Calculated properties

Cd4ZnS5 (R3m) by WC (remark: doubtful: it includes the strain energy of another functional's geometry) -> ΔH$_f$ -0.65 eV per atom
ZrH$_2$(101)/Si$_3$Ge(110) [diamond structure (100)] stack, fit 2 by r2SCAN+rVV10 with HSE06 band edges (remark: this method failed a lab check: a barrier's change between two metals on one substrate) -> Schottky barrier Φ$_n$ 0.303 eV, Schottky barrier Φ$_p$ 0.522 eV